When Ac₃NiGa₂O₉ (P-3m1) is calculated with r2SCAN+U, the unit cell volume is 182.7 Å³ and the number of atoms in the cell is 15. When N₂S₃O (P2₁) is calculated with r2SCAN+D4, the unit cell volume (Z = 2) is 229.2 Å³ and the volume per atom is 19.10 Å³. When B2 TmAu is calculated with r²SCAN, the unit cell volume is 43.64 Å³ and the number of atoms in the cell is 2. When VSn₂S₆ (C2/m) is calculated with PBE+D3(BJ), the unit cell volume (18 atoms) is 371.8 Å³.